Q: What does r2SCAN+rVV10 give for C6H12N2O4Pd in P-1?
A: The number of electrons in occupied 2p states per N atom is 4.0, the normalized first moment of the occupied N 2p projected density of states about the VBM is -5.78 eV, the number of electrons in occupied 1s states per H atom is 0.6, the normalized first moment of the occupied H 1s projected density of states about the VBM is -5.62 eV, the number of electrons in occupied 4d states per Pd atom is 8.7 and the normalized first moment of the occupied Pd 4d projected density of states about the VBM is -1.18 eV.

Q: What does r2SCAN+rVV10 give for monoclinic AgTiTe₃ in No. 11?
A: The number of electrons in occupied 5p states per Te atom is 4.4 and the Te 5p-band center vs. EF (occupied states) is -2.59 eV.